Q: What does r2SCAN give for TiSnSb (titanium tin antimonide) (Fmmm)?
A: The net magnetic moment per formula unit is 0.00 μB.